{"formula": "Rh", "sg": "Fm-3m", "xc": "DFT (r2SCAN)", "conventional cell volume [Å³]": 55.07, "number of atoms in the cell": 4}
{"formula": "CaMnF5", "sg": "Immm", "xc": "r2SCAN+U", "conventional cell volume (Z = 2) [Å³]": 208.3, "volume per atom [Å³]": 14.88}
{"formula": "FrFeF4", "sg": "P-62m", "xc": "r2SCAN+U", "conventional cell volume [Å³]": 329.6, "number of atoms in the cell": 18}
{"formula": "Ca2SnVO6", "sg": "P21/c", "xc": "r2SCAN+U", "conventional cell volume [Å³]": 231.8, "number of atoms in the cell": 20}
{"formula": "ScPd₄ZnGa₂", "sg": "I4̄m2, no. 119", "xc": "DFT (r2SCAN)", "conventional cell volume [Å³]": 483.6, "number of formula units Z": 4, "volume per atom [Å³]": 15.11}
{"formula": "MgHg₄Zn₂Se₇", "sg": "Imm2, no. 44", "xc": "DFT (PBEsol)", "conventional cell volume (Z = 2) [Å³]": 744.5}
{"formula": "Ca₂C₃", "sg": "C2/m, no. 12", "xc": "r2SCAN+rVV10", "conventional cell volume [Å³]": 144.3, "number of atoms in the cell": 10, "volume per atom [Å³]": 14.43}
{"formula": "BaNb₂Ta₂O₁₁", "sg": "R3̄m, no. 166", "xc": "DFT (PBE)", "conventional cell volume (hexagonal axes) [Å³]": 824.1, "number of formula units Z": 3}
{"formula": "MgCdSe₂", "sg": "C2/m, no. 12", "xc": "MACE-MPA-0 (machine-learned potential)", "conventional cell volume [Å³]": 357.6, "number of formula units Z": 4, "volume per atom [Å³]": 22.35}
{"formula": "potassium indium diphosphate", "sg": "C2, no. 5", "xc": "DFT (PBEsol)", "conventional cell volume (Z = 2) [Å³]": 353.9}
{"formula": "ordered Mg₀.₅Zn₀.₅O", "sg": "P3m1, no. 156", "xc": "MACE-MPA-0 (machine-learned potential)", "conventional cell volume [Å³]": 49.04, "number of atoms in the cell": 4}
{"formula": "FrRb₂SnF₇", "sg": "P4/mbm, no. 127", "xc": "DFT (r2SCAN)", "conventional cell volume [Å³]": 429.4, "number of atoms in the cell": 22, "volume per atom [Å³]": 19.52}
{"formula": "AuTeBr₇", "sg": "P1̄, no. 2", "xc": "r2SCAN+D4", "conventional cell volume [Å³]": 620.1, "number of formula units Z": 2}
{"formula": "Si4As2S11", "sg": "Amm2", "xc": "DFT (r2SCAN)", "conventional cell volume (Z = 2) [Å³]": 1015}
{"formula": "9R-BaRuO3", "sg": "R-3m", "xc": "vdW-DF-cx", "conventional cell volume (hexagonal axes) [Å³]": 606.6, "number of formula units Z": 9}
{"formula": "WVRe₂Te₈", "sg": "Imm2, no. 44", "xc": "rev-vdW-DF2", "conventional cell volume [Å³]": 604.4, "number of atoms in the cell": 24}
{"formula": "CsNb(PO₄)₂", "sg": "C2/m, no. 12", "xc": "DFT (r2SCAN)", "conventional cell volume (Z = 2) [Å³]": 406.6}
{"formula": "Si7C", "sg": "P-43m", "xc": "Tersoff (force field)", "conventional cell volume [Å³]": 135.7, "number of formula units Z": 1, "volume per atom [Å³]": 16.96}
{"formula": "Sr2Rh3AgBi4", "sg": "P-4m2", "xc": "r2SCAN+rVV10", "conventional cell volume (Z = 1) [Å³]": 246.2}
{"formula": "ordered AlP₀.₄As₀.₆", "sg": "I4̄m2, no. 119", "xc": "PET-OMat-S (machine-learned potential)", "conventional cell volume (20 atoms) [Å³]": 448.5}
{"formula": "MgCdHg₂Te₄", "sg": "R3m, no. 160", "xc": "DFT (r2SCAN)", "conventional cell volume (hexagonal axes) [Å³]": 840.2, "number of formula units Z": 3, "volume per atom [Å³]": 35.01}
{"formula": "ordered HgSe₀.₅Te₀.₅", "sg": "R3m, no. 160", "xc": "DFT-LDA", "conventional cell volume (hexagonal axes) [Å³]": 300.1, "number of atoms in the cell": 12, "volume per atom [Å³]": 25.01}
{"formula": "Zr₂Rh₂BiSb", "sg": "P4̄m2, no. 115", "xc": "PET-OMat-S (machine-learned potential)", "conventional cell volume (6 atoms) [Å³]": 130.2}
{"formula": "Eu₂TlIn₃", "sg": "P3m1, no. 156", "xc": "DFT (r2SCAN)", "conventional cell volume [Å³]": 171.4, "number of atoms in the cell": 6}